Computed values

We ran DFT-PBEsol on Nb3W2Mo intermetallic (P2/m) and found that its unit cell volume (6 atoms) is 98.52 Å³. When Ag2IBr (P4/mmm) is calculated with AM05, the unit cell volume is 101.4 Å³ and the number of formula units Z is 1. We ran DFT (r2SCAN) on CuAl6 (C2/m) and found that its unit cell volume (14 atoms) is 212.2 Å³. When chalcopyrite CuBSe2 (I-42d) is calculated with rev-vdW-DF2, the unit cell volume is 273.4 Å³ and the number of formula units Z is 4. When nickelphosphide (Ni3P) is calculated with OFR2, the unit cell volume is 339.8 Å³ and the number of formula units Z is 8. We ran DFT-PBEsol on Al1 As1 Ga3 In1 Sb4 (Cm) and found that its unit cell volume is 569.0 Å³, its number of formula units Z is 2 and its volume per atom is 28.45 Å³. We ran DFT-PBEsol on SrCa2Ga intermetallic (P4/mmm) and found that its unit cell volume is 136.9 Å³ and its number of atoms in the cell is 4. We ran DFT (r2SCAN) on K2 O10 Si3 Sr3 (C2/c) and found that its unit cell volume is 1041 Å³, its number of atoms in the cell is 72 and its volume per atom is 14.46 Å³. We ran BEEF-vdW on InF3 (indium fluoride) (R-3c) and found that its unit cell volume (hexagonal axes, 24 atoms) is 380.9 Å³ and its volume per atom is 15.87 Å³. When Al2PAs (R3m) is calculated with DFT-PBEsol, the unit cell volume (hexagonal axes, 12 atoms) is 259.4 Å³. We ran r²SCAN+rVV10 on CdNbAu2 intermetallic (P4/mmm) and found that its unit cell volume (4 atoms) is 71.12 Å³ and its volume per atom is 17.78 Å³. When galaxite (MnAl2O4) is calculated with HSEsol, the unit cell volume (56 atoms) is 538.7 Å³. We ran DFT-PBEsol on Cu2TiO4 (copper titanium oxide) (Fd-3m) and found that its unit cell volume is 581.3 Å³, its number of atoms in the cell is 56 and its volume per atom is 10.38 Å³. When Gd1 Ge1 K1 Ru3 Si2 (P4/nmm) is calculated with DFT (r2SCAN), the unit cell volume (16 atoms) is 351.8 Å³ and the volume per atom is 21.99 Å³. We ran r²SCAN+rVV10 on CaAu4Zn2 (I4/mmm) and found that its unit cell volume (14 atoms) is 251.3 Å³. When Br1 Cs1 Li2 Te1 (I4mm) is calculated with DFT (LDA), the unit cell volume is 280.5 Å³, the number of atoms in the cell is 10 and the volume per atom is 28.05 Å³. We ran hybrid DFT (HSE06) on LuAuPd4 intermetallic (F-43m) and found that its unit cell volume (24 atoms) is 411.2 Å³. When Bi4 Ge1 Sn1 Te8 (P2/m) is calculated with r²SCAN+rVV10, the unit cell volume is 466.7 Å³ and the number of formula units Z is 1. We ran SevenNet-l3i5 (machine-learned potential) on Ca3 S4 Sr1 Te4 Zr2 (Amm2) and found that its unit cell volume is 803.1 Å³ and its number of atoms in the cell is 28. We ran DFT (r2SCAN) on TlMnF3 (Pm-3m) (remark: not the ground state) and found that its unit cell volume (5 atoms) is 75.93 Å³. When Sr2AlAu intermetallic (Amm2) is calculated with DFT-PBEsol, the unit cell volume (8 atoms) is 244.4 Å³. We ran DFT (r2SCAN) on Sr4SnSi3 (strontium tin silicide) (Pmm2) and found that its unit cell volume is 236.2 Å³, its number of formula units Z is 1 and its volume per atom is 29.53 Å³. We ran HSE06+D3 on Cl6 Hg3 S2 Zr1 (P21/c) and found that its unit cell volume (24 atoms) is 614.2 Å³. We ran DFT (r2SCAN) on Bi1 Ge1 Sb1 Se4 (I-4m2) and found that its unit cell volume (14 atoms) is 378.5 Å³ and its volume per atom is 27.04 Å³. When Pd3Ir3GeSi2 (P-6) is calculated with rSCAN, the unit cell volume (9 atoms) is 130.2 Å³. When InSn (Cmme) is calculated with DFT (r2SCAN), the unit cell volume (8 atoms) is 215.9 Å³. We ran r²SCAN+SOC on PdPtAuZn intermetallic (I4/mmm) and found that its unit cell volume is 241.6 Å³, its number of atoms in the cell is 16 and its volume per atom is 15.10 Å³. We ran r²SCAN+U+rVV10 on Cu3 I2 O6 Se2 (C2/m) and found that its unit cell volume (Z = 2) is 482.3 Å³ and its volume per atom is 18.55 Å³. We ran DFT (r2SCAN) on HfZr2Si2 (hafnium zirconium silicide) (P4/mbm) and found that its unit cell volume (Z = 2) is 184.7 Å³. We ran DFT (r2SCAN) on CuZn3 intermetallic (R-3m) and found that its unit cell volume (hexagonal axes, Z = 3) is 159.5 Å³. When KAuC2 (P42/mmc) is calculated with r²SCAN+D4, the unit cell volume (8 atoms) is 193.0 Å³. We ran MACE-MPA-0 (machine-learned potential) on LaPtSbO6 (P312) and found that its unit cell volume (9 atoms) is 128.6 Å³.